## 312 MAX phase Ti3C2Ge
DFT (PBEsol) results
unit cell volume: 144.0 Å³
number of atoms in the cell: 12

## WRh5 [Amm2]
DFT (PBEsol) results
unit cell volume (Z = 2): 165.7 Å³
volume per atom: 13.81 Å³

## MgCu2SnTe4 (magnesium copper tin telluride) [I-4, tetragonal]
DFT (PBE) results
unit cell volume: 501.4 Å³
number of formula units Z: 2
volume per atom: 31.34 Å³

## intermetallic PtAu [R-3m, rhombohedral]
hybrid DFT (HSE06) results
unit cell volume (hexagonal axes, Z = 3): 97.48 Å³
volume per atom: 16.25 Å³

## intermetallic Pd2Au3In8 [Cmmm, orthorhombic]
N12 results
unit cell volume (26 atoms): 563.5 Å³
volume per atom: 21.67 Å³

## Nb2VIn [P4/mmm]
DFT (r2SCAN) results
unit cell volume (Z = 1): 70.88 Å³

## C6H6B2O4F2 [P-1, triclinic]
r2SCAN+rVV10 results
unit cell volume (20 atoms): 176.6 Å³

## Ag3PO4 [P-43n, cubic]
SevenNet-l3i5 (machine-learned potential) results
unit cell volume (16 atoms): 228.7 Å³